## Mn2TiS4 (Cm)
r2SCAN results
remark: without LO-TO splitting
highest-frequency Γ mode without LO–TO splitting: 344 cm⁻¹

## tetragonal Pt2Si, +1.2% biaxial strain in the (100) plane
BLYP results
remark: without LO-TO splitting
highest-frequency Γ mode without LO–TO splitting: 275 cm⁻¹

## Zr8Ir5RhPd2 (Cm)
PET-OMat-S (machine-learned potential) results
remark: without LO-TO splitting
highest-frequency Γ mode without LO–TO splitting: 215 cm⁻¹

## Cu2InAlSe4 (I-4)
r2SCAN results
remark: without LO-TO splitting
highest-frequency Γ mode without LO–TO splitting: 343 cm⁻¹

## HfZrTiSe6 (P312), at 2 GPa
rVV10 results
remark: without LO-TO splitting
highest-frequency Γ mode without LO–TO splitting: 250 cm⁻¹

## MoFeCoGe (F-43m)
MACE-MPA-0 (machine-learned potential) results
remark: without LO-TO splitting
highest-frequency Γ mode without LO–TO splitting: 190 cm⁻¹

## CdGeP2 chalcopyrite, -3% biaxial strain in the (110) plane
MACE-MPA-0 (machine-learned potential) results
remark: without LO-TO splitting
highest-frequency Γ mode without LO–TO splitting: 348 cm⁻¹

## Ni2AuGa (P4/mmm), +2.4% biaxial strain in the (001) plane, other dimensions held
r2SCAN results
remark: without LO-TO splitting
highest-frequency Γ mode without LO–TO splitting: 213 cm⁻¹

## V4AlMo3 (Fmmm)
r2SCAN results
remark: without LO-TO splitting
highest-frequency Γ mode without LO–TO splitting: 410 cm⁻¹

## Rh3Co7 (Amm2)
SevenNet-l3i5 (machine-learned potential) results
remark: without LO-TO splitting
highest-frequency Γ mode without LO–TO splitting: 311 cm⁻¹

## Hf4Si5Ge3 (Cm)
PET-OMat-S (machine-learned potential) results
remark: without LO-TO splitting
highest-frequency Γ mode without LO–TO splitting: 371 cm⁻¹

## ZnHfSiO5 (C2/c)
r2SCAN results
remark: without LO-TO splitting
highest-frequency Γ mode without LO–TO splitting: 1009 cm⁻¹

## Cu2ScAlSe4 (I-42m), +1.5% biaxial strain in the (001) plane, other dimensions held
r2SCAN results
remark: without LO-TO splitting
highest-frequency Γ mode without LO–TO splitting: 336 cm⁻¹

## SnSTe (P63mc), +2% uniaxial strain along [1-100], other dimensions held
r²SCAN+D3(BJ) results
remark: without LO-TO splitting
highest-frequency Γ mode without LO–TO splitting: 282 cm⁻¹

## Ge7Si (P-4m2), -1% uniaxial strain along [100]
PBEsol results
remark: without LO-TO splitting
highest-frequency Γ mode without LO–TO splitting: 390 cm⁻¹

## Mg14Si5O24 (Pbam), +2% biaxial strain in the (001) plane
PBEsol results
remark: without LO-TO splitting
highest-frequency Γ mode without LO–TO splitting: 990 cm⁻¹